First-principles data

[r2SCAN+rVV10 shifted to the HSE06 gap] RbSe₄SrV (No. 11): computed excess of the optical onset over the energy gap = 0.27 eV, direct absorption onset at α = 10 μm⁻¹ = 2.27 eV, linear absorption coefficient (direct transitions, 589 nm) = 0.38 per μm, ideal solar conversion efficiency of a 0.5 micron thick PV cell without phonon-assisted absorption = 17.5 %
[PBEsol+DMFT] TiAlB4 (P6/mmm), +1.5% biaxial strain in the (11-20) plane: largest persistent d-electron local moment in the paramagnet = 0.025 μB, largest instantaneous d-electron local moment = 1.555 μB, quasiparticle mass enhancement factor m*/mb = 1.067
[r2SCAN] BaGa₄Ir₂Rh (No. 166): N(EF) including spin-orbit coupling = 0.40 per eV per atom
[r2SCAN] AgMg2AlS4 (I-42m): dE_g/dP = 64.3 meV/GPa, computed change in band gap per unit volumetric strain = -4.12 eV, computed hydrostatic deformation potential of the lowest direct gap (dE/d ln V) = -4.06 eV, bulk modulus (K) = 64.1 GPa
[r2SCAN] Fe₆SnV₅ (No. 71): net spin moment = 0.49 μB per atom
[r2SCAN with HSE06 band edges] Al₂O₉Y₄ (No. 14), O vacancy (VO), site 4e at 0.08 0.51 0.39, in the growth that favours it most (remark: further charges may be stable): ΔHf (EF = E_VBM + Eg/2) = -0.53 eV
[r2SCAN+rVV10] BaAg2NpBr8 (P-1): ΔHf = -1.41 eV atom⁻¹
[rVV10] CoI₃ (No. 148), two-dimensional (2D) nanosheet, 3 layers: cleaving energy = 0.35 J m-2
[r2SCAN] FrKN₄ (No. 141): zz component of the Fr electric-field-gradient tensor in its principal axis system = 2.85 ×10²¹ V/m², EFG asymmetry parameter η at the Fr site = 0.00, zz component of the K electric-field-gradient tensor in its principal axis system = 1.89 ×10²¹ V/m², EFG asymmetry parameter η at the K site = 0.00, unsigned quadrupole coupling constant (QCC) of K = 2.75 MHz, highest K NQR frequency = 1.38 MHz
[r2SCAN] MgMnPd₂ (No. 123): Mg–Pd nearest-neighbor distance = 2.72 angstrom, Mn–Pd nearest-neighbor distance = 2.72 angstrom
[r2SCAN] Pt₂SiSr (No. 180): plasma frequency = 2.8 eV, RMS Fermi speed = 0.38 ×10⁶ m/s, total DOS at the Fermi level (both spins) = 0.41 per eV per atom, electron-phonon coupling strength = 0.44, transport e-ph coupling strength (λtr) = 0.45, λtr-weighted median phonon energy = 11 meV
[r2SCAN] O₆RaSnTe (No. 149): electron effective mass m* = 0.43 m₀